DFT results

With r2SCAN, we obtain for orthorhombic NaHF2 (Pnnm) a volume of the conventional unit cell (Z = 2) of 85.60 Å³.
With r²SCAN+D4, we obtain for cubic KOs2O6 (Fd-3m) a volume of the unit cell (Z = 8) of 1022 Å³ and a volume per atom of 14.19 Å³.
With r2SCAN, we obtain for trigonal SrMgZnF6 (P312) a conventional cell volume of 124.9 Å³ and a number of formula units Z of 1.
Calculations on tetragonal MnAl2B2 (P4/mbm) with HSE06 (remark: doubtful) yield a cell volume of 103.4 Å³ and a number of formula units Z of 2.
Calculations on MoPd2 (Cmcm) with PBEsol yield a cell volume V of 174.7 Å³ and a number of atoms in the cell of 12.
With r²SCAN+D3(BJ), we obtain for trigonal HfVPb3S10 (P3m1) a unit-cell volume of 339.9 Å³ and a number of atoms in the cell of 15.
Calculations on ScTaN2O (Ima2) with r²SCAN-L yield a cell volume of 233.4 Å³ and a number of formula units Z of 4.
Calculations on orthorhombic GaInPSb (Pmm2) with WC yield a volume of the unit cell of 109.6 Å³ and a number of formula units Z of 1.
Calculations on cubic Sc4NO3 (Pm-3m) with LDA yield a volume of the unit cell (8 atoms) of 84.50 Å³ and a volume per atom of 10.56 Å³.
With PET-MAD-S 1.6 (machine-learned potential), we obtain for NbRuCu2 (P4/mmm) a unit cell volume (4 atoms) of 54.59 Å³.
Calculations on tetragonal Na5InS2 (P4/nmm) with r²SCAN+rVV10 yield a unit cell volume of 378.1 Å³ and a number of formula units Z of 2.
With HSE06, we obtain for orthorhombic BaGd2O4 (Pnma) a cell volume V of 452.2 Å³ and a number of formula units Z of 4.